With RPA@r²SCAN, we obtain for Co<sub>4</sub>NbV<sub>3</sub> in I4/mmm a ΔE<sub>mix</sub> vs. P4/mmm CoV and P4/mmm CoNb of 20.49 meV/atom.